With DFT (r2SCAN), we obtain for the (111) surface of MgNbRhZn (space group F-43m) (remark: may be polar) an E<sub>surf</sub> of 1.96 J/m².

With r²SCAN+rVV10, we obtain for Pnnm NiSb2(101) on R-3c TeO3(12-32) (remark: this method failed a lab check: work of separation) a work of interfacial separation of 1.59 J/m².